zinc aluminum telluride (P-42m) by PBEsol → unit cell volume (7 atoms) 207.5 Å³
Mg2Cu3Sb (P-3m1) by HSE06 → unit cell volume (6 atoms) 99.87 Å³
Pt3Zr2S2Se8 (P-3m1) by GFN1-xTB (tight binding) (remark: doubtful: it relaxed to a cell whose proportions differ from the given one's by over 8%) → unit cell volume (15 atoms) 300.2 Å³
GeSiN2S (P-1) by r2SCAN+rVV10 → unit cell volume (Z = 6) 446.7 Å³